First-principles data

hexagonal K2S2 (space group P6_3/mmc) was studied in r2SCAN+rVV10, where its conventional cell volume (Z = 2) equals 233.0 Å³ and its volume per atom equals 29.13 Å³.
Within PET-OMat-S+D3(BJ) (machine-learned potential), trigonal GeSSe (space group P3m1) is found to have a conventional cell volume of 63.58 Å³ and a number of formula units Z of 1.